DFT results

compound	space group	functional	remark	result
cubic CoRb3H6	Fm-3m, No. 225	hybrid DFT (HSE06)	-	volume of the unit cell (Z = 4) 622.7 Å³; volume per atom 15.57 Å³
orthorhombic In2GeS	Pmn21, No. 31	DFT-LDA	-	volume of the conventional unit cell 212.1 Å³; number of atoms in the cell 8
tetragonal Ni2PdHf3	P4/mmm, No. 123	DFT (PBEsol)	-	conventional cell volume 97.39 Å³; number of atoms in the cell 6
orthorhombic CoTi	Cmcm, No. 63	MEAM (force field)	doubtful: it relaxed to a cell whose proportions differ from the given one's by over 8%	volume of the conventional unit cell (16 atoms) 205.1 Å³